Calculated properties

[r2SCAN] rhombohedral NdOPZn [R-3m, no. 166]: bulk modulus B0 = 104 GPa